Simulation summary

Al3BC (P63/mmc) by DFT-r2SCAN → stiffness matrix element C<sub>11</sub> 347 GPa, stiffness matrix element C<sub>12</sub> 62.2 GPa, stiffness matrix element C<sub>13</sub> 62.0 GPa, stiffness matrix element C<sub>33</sub> 312 GPa, stiffness matrix element C<sub>44</sub> 146 GPa
Zr3Rh4Ge2Si2 (Immm) by DFT-r2SCAN → electric field gradient V<sub>zz</sub> at Rh -4.09 ×10²¹ V/m², asymmetry parameter of the electric field gradient at Rh 0.89, electric field gradient V<sub>zz</sub> at Ge 8.87 ×10²¹ V/m², asymmetry parameter of the electric field gradient at Ge 0.45, magnitude of the Ge quadrupole coupling constant 42.1 MHz, highest zero-field quadrupole resonance frequency of the Ge nuclei 6.89 MHz
KRuO<sub>3</sub> (P2<sub>1</sub>/m, monoclinic) by DFT-HSE06 → maximum local spin moment 0.653 μ_B
HfNb2C3 (P-3m1) by DFT-r2SCAN → magnitude of the Nb quadrupole coupling constant 8.92 MHz, highest zero-field quadrupole resonance frequency of the Nb nuclei 1.49 MHz
Ca2MnI6 (P-31m) by rev-vdW-DF2 → magnetization M 0.56 μB per atom
TiW(100) [Fd-3m] [bcc (100)]/NbN(100) [Fm-3m] by r2SCAN+rVV10 → ideal work of separation 5.29 J/m², smallest cross-interface atomic separation 2.04 Å, contact potential difference V<sub>CPD</sub> 0.712 eV
ScSb(100) [Fm-3m]/Sr<sub>2</sub>TiO<sub>4</sub>(001) [I4/mmm] by r2SCAN+rVV10 (remark: this method failed a lab check: work of separation) → ideal work of separation 0.811 J/m²
CrWPt<sub>6</sub> (P-6m2, hexagonal) by DFT-PBEsol → Debye temperature from elastic constants 302.1 K
TiHf (50% Hf) (P6<sub>3</sub>/mmc, hexagonal), randomly mixed alloy by DFT-r2SCAN → ΔH<sub>f</sub> 0.05 eV per atom
AgInTeSe (Cc, monoclinic), self-trapped hole polaron by r2SCAN+rVV10 (remark: no self-trapped carrier was found) → polaron stabilization energy 0.00 eV
InTaS<sub>2</sub> (P6<sub>3</sub>/mmc, hexagonal) by r2SCAN+rVV10 → mean interband ε″ (800–2500 nm) 19
Sn4OSe3 (Pmn21), 119Sn Mössbauer spectrum by r2SCAN+rVV10 → average Mössbauer isomer shift (IS) referenced to CaSnO<sub>3</sub> or SnO<sub>2</sub> 3.08 mm/s